{"compound": "ilmenite-type MnCoO3", "method": "r2SCAN+U", "phonon entropy at 50 K [J/(mol K)]": 2.5, "phonon entropy at 100 K [J/(mol K)]": 13.5, "phonon entropy at 200 K [J/(mol K)]": 46.0, "phonon entropy at 298 K [J/(mol K)]": 77.5, "phonon entropy at 600 K [J/(mol K)]": 151.0, "phonon entropy at 1000 K [J/(mol K)]": 211.0}
{"compound": "Ti6CN2", "space_group": "P42/mnm", "method": "DFT-r2SCAN", "ΔE_hull [meV per atom]": 0.0, "atomization energy per atom [eV/atom]": 6.26, "N(EF) [per eV per atom]": 0.47, "bare linear specific-heat coefficient γb [mJ/(mol K²)]": 9.99, "mass per unit volume [g cm⁻³]": 4.82}
{"compound": "AuSn:In (3 In_Sn per 10 Sn sites)", "method": "DFT-r2SCAN", "relative formation volume [%]": 1.37, "heat of formation (ΔH_form) [eV/atom]": -0.2277, "energy relative to competing phases [eV/atom]": -0.0171}
{"compound": "NbWS4", "space_group": "P2/m", "method": "PBEsol+DMFT", "Sommerfeld constant [mJ/(mol K²)]": 9.318}
{"compound": "tetragonal AlZr2Ag", "space_group": "P4/mmm", "method": "PET-OMAD-S (machine-learned potential)", "lowest zone-center optical phonon frequency (negative if imaginary) [cm⁻¹]": 103.9, "average linear CTE at 300 K [ppm/°C]": 7.458, "mode-averaged Grüneisen parameter at T = 300 K": 1.096, "isobaric heat capacity at 300 K [J/(mol K)]": 94.48, "S(298.15 K) [J/(mol K)]": 135.84}
{"compound": "Zr8Cu3Ag", "space_group": "P4/mmm", "method": "DFT-r2SCAN", "ΔE_hull [meV per atom]": 0.0, "atomization energy per atom [eV/atom]": 5.13, "N(EF) [per eV per atom]": 0.55, "bare linear specific-heat coefficient γb [mJ/(mol K²)]": 15.6, "mass per unit volume [g cm⁻³]": 7.19}
{"compound": "Sc2Mg2Ag", "space_group": "I4/mmm", "method": "DFT-r2SCAN", "ΔE_hull [meV per atom]": 17, "atomization energy per atom [eV/atom]": 2.99, "N(EF) [per eV per atom]": 0.68, "bare linear specific-heat coefficient γb [mJ/(mol K²)]": 8.05, "mass per unit volume [g cm⁻³]": 3.73}
{"compound": "rhombohedral La3Ba5S8", "space_group": "R-3m", "method": "r2SCAN+rVV10", "ΔE_hull [meV per atom]": 33, "atomization energy per atom [eV/atom]": 5.45, "N(EF) [per eV per atom]": 0.36, "bare linear specific-heat coefficient γb [mJ/(mol K²)]": 13.8, "mass per unit volume [g cm⁻³]": 4.83}
{"compound": "tetragonal NiSr2O3Br", "space_group": "P4/nmm", "system": "in the Sr2NiO3Cl lattice", "method": "PBEsol+DMFT", "Sommerfeld constant [mJ/(mol K²)]": 29.092}
{"compound": "tetragonal VTiC2", "space_group": "P4/mmm", "method": "PET-OMAD-S (machine-learned potential)", "average linear CTE at 300 K [ppm/°C]": 8.761, "mode-averaged Grüneisen parameter at T = 300 K": 2.151, "isobaric heat capacity at 300 K [J/(mol K)]": 70.36, "S(298.15 K) [J/(mol K)]": 54.48}
{"compound": "YVFe2", "space_group": "P4/mmm", "method": "DFT-r2SCAN", "ΔE_hull [meV per atom]": 265, "atomization energy per atom [eV/atom]": 4.36, "N(EF) [per eV per atom]": 1.29, "bare linear specific-heat coefficient γb [mJ/(mol K²)]": 12.20, "mass per unit volume [g cm⁻³]": 6.37}
{"compound": "amorphous Sn75Al17In8 oxide", "method": "r2SCAN+rVV10", "remark": "a learned potential made the glass", "S_vib(300 K) [k_B per atom]": 2.25, "vibrational zero-point energy [meV per atom]": 71.6}